According to derived from HSE06, and from the study of self-trapping (r2SCAN+rVV10, with the carrier's self-interaction removed), with any spin-orbit correction, SrHf(BO3)2 [R-3] has a calculated energy gap, corrected for any spin-orbit coupling, minus the depth of the self-trapped hole (STH) state measured from the VBM of 4.84 eV.

According to derived from HSE06, and from the study of self-trapping (r2SCAN, with the carrier's self-interaction removed), with any spin-orbit correction, CsCuCl2 [I4/mcm] has a calculated energy gap, corrected for any spin-orbit coupling, minus the depth of the self-trapped hole (STH) state measured from the VBM of 2.83 eV.